DFT results

| Crystal | Space group | Functional | Result |
|---|---|---|---|
| CoMoP | Pnma, #62 | r2SCAN | cell volume 143.1 Å³; number of formula units Z 4 |
| PbSnO3 (lead metastannate) | R-3c, #167 | r2SCAN+rVV10 | volume of the conventional unit cell (hexagonal axes, Z = 6) 403.2 Å³ |
| Pd7Mo | P-6m2, #187 | EAM (force field) | cell volume (Z = 1) 121.6 Å³ |
| AlIrZrCa | F-43m, #216 | r2SCAN | volume of the conventional unit cell 290.3 Å³; number of atoms in the cell 16 |
| WRu3 | Pm-3m | r2SCAN | unit cell volume (Z = 1) 56.31 Å³; volume per atom 14.08 Å³ |
| LiCl | F-43m | rSCAN | unit cell volume 164.4 Å³; number of atoms in the cell 8 |
| SrWO3 | Pm-3m | r2SCAN | cell volume V 63.50 Å³; number of atoms in the cell 5 |
| Pt3YSi2 | P6/mmm, #191 | r2SCAN | unit cell volume 101.2 Å³; number of atoms in the cell 6 |
| AlS (aluminum monosulfide) | I4/mmm, #139 | PBEsol | unit cell volume (8 atoms) 136.6 Å³ |
| FeMgLi2O4 | Pmn21, #31 | r2SCAN+U | volume of the conventional unit cell (16 atoms) 172.3 Å³ |
| SnSiN2O | Cc, #9 | PBEsol | conventional cell volume (Z = 4) 297.9 Å³ |
| USm2Sr3N6 | C2/m, #12 | r2SCAN | unit cell volume 402.5 Å³; number of formula units Z 2 |